With r2SCAN+rVV10, we obtain for 1L-h-BN supported on Cu3Au(111) a unrelaxed work of separation of 0.404 J/m², a spacing of 3.341 Å, a work function of the contact of 5.043 eV and a change of vacuum level on adding the sheet of -0.765 eV.
With r2SCAN+rVV10, we obtain for C10H16Cu3N10Zn [P-1, #2] an electrons per atom (filled shells, N 2p) of 3.9, a band centre from the valence band top (filled shells, N 2p) of -5.26 eV, an electrons per atom (filled shells, H 1s) of 0.6 and a band centre from the valence band top (filled shells, H 1s) of -6.72 eV.
With r2SCAN+U, we obtain for the (110) surface of WO2 [Pbcn] a surface energy of 1.5 J/m².
With DFT (r2SCAN), we obtain for AuCd-type MoIr a rms displacement at 298 K (Mo, a) of 0.055 Å, a rms displacement at 298 K (Mo, b) of 0.052 Å, a rms displacement at 298 K (Mo, c) of 0.049 Å, a rms displacement at 298 K (Ir, a) of 0.050 Å, a rms displacement at 298 K (Ir, b) of 0.045 Å and a rms displacement at 298 K (Ir, c) of 0.050 Å.
With hybrid DFT (HSE06), we obtain for MnNb(PO4)2 [P21/m, #11] a sizes of the largest moments within atomic spheres (Mn) of 4.14 μB and a sizes of the largest moments within atomic spheres (Nb) of 0.50 μB.
Calculations on CaIrZnIn [C2/m, #12] with DFT (r2SCAN) yield a bulk modulus of 64 GPa.
With r2SCAN with spin–orbit coupling, we obtain for holes in skippenite (Bi2TeSe2) [R-3m] (remark: The undoped crystal's own electrons and holes change the coefficient by 10 μV/K or more up to 10¹⁹ per cm³ at 300 K, up to 10²⁰ at 600 K and up to 10²⁰ at 900 K, and the second set's often at heavier doping and lower temperature too. Those values, of which some even have their sign reversed, hang on the gap, and on giving electrons and holes the same relaxation time. r2SCAN usually makes a gap too narrow. HSE06 gives these bands a gap of 0.19 eV) a highest power factor over relaxation time (300 K) of 13 ×10¹⁰ W/(m K² s) and a highest power factor over relaxation time (900 K) of 93 ×10¹⁰ W/(m K² s).
With r2SCAN+rVV10, we obtain for CsRhUSe3 [Cmcm, #63] a net magnetic moment of 0.0 μB per atom.
Calculations on Ag2TiO3 [P-1] with r2SCAN+U yield a density of 6.42 g/cm³ and an energy above competing phases of 12 meV/atom.
Calculations on GdI2 [P63/mmc, #194] with r2SCAN+rVV10 yield a distance to the next valence band of its spin of 2.61 eV.
Calculations on NaVO2F2 [P21, #4] (at 300 K) with DFT (r2SCAN) yield a lattice thermal conductivity of 2.5 W/(m K), an isotopically pure lattice thermal conductivity of 2.5 W/(m K), a lattice thermal conductivity in 100 nm grains of 2.3 W/(m K), a lattice thermal diffusivity of 0.98 mm²/s, an isochoric heat capacity of 2.57 MJ/(m³ K) and a heat capacity weighted anharmonic linewidth percent of frequency of 5.2.
Calculations on FeNi5Zn4 [P4/mmm, #123] with DFT (r2SCAN) yield a width of hyperbolic range of 0.00 eV and a mean interband ε2 from 800 to 2500 nm of 35.
With r2SCAN+U, we obtain for Eu2CuGe4O12 [P-1, #2] a mean Bader charge (Eu) of 2.18 e, a mean Bader charge (Cu) of 1.29 e, a mean Bader charge (Ge) of 2.49 e and a mean Bader charge (O) of -1.30 e.
Calculations on Fm-3m TiN(100) on Cmcm DyCl3(001) with r2SCAN+rVV10 (remark: this method failed a lab check: work of separation) yield a work of separation of 0.393 J/m².
With DFT (r2SCAN), we obtain for In2Ga2SeTe3 [R3m, #160] (-3.6% biaxial strain in the (0001) plane) (remark: doubtful) a density of states within about 0.2 eV of the Fermi level of 0.331 states/eV per atom and an energy relative to the unstrained cell of 17.92 meV/atom.
With DFT (r2SCAN), we obtain for Dy2RhSi3 [P63/mmc, #194] a shear modulus of 77.7 GPa, a Young's modulus of 190 GPa, a Poisson ratio of 0.22, a density of 7.52 g/cm³, a hydrostatic bulk modulus of 109 GPa and a universal anisotropy index of 0.30.